DFT results

MnHf₂Te₄ (C2/m) / SevenNet-l3i5 (machine-learned potential) / compression modulus: 43 GPa
Ta₂BiO₆F (Imma) / r2SCAN meta-GGA / hole effective mass along [010]: 2.9 m_e / hole mass parallel to the c-axis: 5.8 m_e / effective hole mass parallel to a: 8.9 m_e
In₂MnKCl₅ (Cmc2₁) / r²SCAN+U+rVV10 / convex hull distance ΔE_hull: 65 meV per atom / ρ_calc: 3.33 g cm⁻³
Au₃Mg₂ (Fdd2) / r2SCAN meta-GGA / N(EF) including spin-orbit coupling: 0.27 per eV per atom
Ga₂Mg₂SrN₄ (Cm) / GW (G₀W₀@r²SCAN) / calculated band gap: 3.3 eV
Ni₂Ra₂RbF₉ (R3m) / r²SCAN+U shifted to the HSE06 gap / direct absorption edge (α = 1 μm⁻¹): 6.42 eV / calculated E_onset − Eg: 0.06 eV / direct absorption edge (α = 10 μm⁻¹): 6.74 eV / direct absorption coefficient at 589 nm: 0.00 per μm / limiting efficiency of a 0.5-micrometre-thick solar cell based on the direct absorption spectrum: 0.0 %
CdS (R3m) / r²SCAN+rVV10 / band gap pressure coefficient: 37.2 meV/GPa / calculated slope of Eg versus the natural logarithm of volume: -2.34 eV / calculated dE_g^dir/d ln V: -2.34 eV / K: 63.0 GPa [observed: CdS (P63mc): pressure slope of the gap 45 meV/GPa (direct), bulk modulus 59 GPa]
Ga₄Ir₂Sc₃ (C2/m) / r2SCAN meta-GGA / imaginary part of the interband dielectric function at 0.5 eV: 55 / imaginary part of the interband dielectric function at 0.75 eV: 30 / imaginary part of the interband dielectric function at 1 eV: 18 / imaginary part of the interband dielectric function at 1.25 eV: 16 / imaginary part of the interband dielectric function at 1.5 eV: 19 / imaginary part of the interband dielectric function at 2 eV: 19
Ba4PBiO (I4mm), Sb substituting for Bi, 1 in 5 / r2SCAN meta-GGA / energy of substitution: -0.3 eV
CaMgNi4 (F-43m) / r2SCAN meta-GGA / imaginary part of the interband dielectric function at 0.5 eV: 89 / imaginary part of the interband dielectric function at 0.75 eV: 63 / imaginary part of the interband dielectric function at 1 eV: 47 / imaginary part of the interband dielectric function at 1.25 eV: 33 / imaginary part of the interband dielectric function at 1.5 eV: 27 / imaginary part of the interband dielectric function at 2 eV: 16
ZnCaBr₂ (R3̄m) / DFT (PBEsol) / effective mass of electrons: 0.33 m_e
IrRuNbMg (F4̄3m) / r2SCAN meta-GGA (remark: metallic, and in good metals electrons carry most of the heat) / B/G ratio: 1.88 / longitudinal speed of sound: 5.80 km s⁻¹ / transverse acoustic velocity: 3.24 km s⁻¹ / average speed of sound: 3.60 km s⁻¹ / Debye temp.: 433 K / minimum lattice contribution to the thermal conductivity: 1.1 W/m-K
PtS₂(0001) (P3̄m1)/LaOBr(001) (P4/nmm) junction / r²SCAN+rVV10 with HSE06 band edges / VBO (PtS₂ relative to LaOBr): 1.85 eV / CBO (PtS₂ relative to LaOBr): -1.97 eV
P42/nmc HfO2(001) on C2/m MgV2O6(10-1) / r²SCAN+rVV10 / ideal work of separation: 0.733 J/m^2 / minimum interfacial distance: 2.06 Å / interface dipole potential step ΔV: 0.493 eV
Y₃Gd₅O₁₂ (I2₁2₁2₁) / r2SCAN meta-GGA / atomic volume: 15 Å3/atom
Ca2ZrMoO6 (P21/c) / r²SCAN+U / principal EFG component Vzz at the Ca site: -2.24 ×10²¹ V/m² / ηQ(Ca): 0.30 / Ca quadrupolar coupling magnitude: 2.21 MHz / highest-frequency Ca NQR line: 0.468 MHz / principal EFG component Vzz at the Zr site: -5.67 ×10²¹ V/m² / ηQ(Zr): 0.53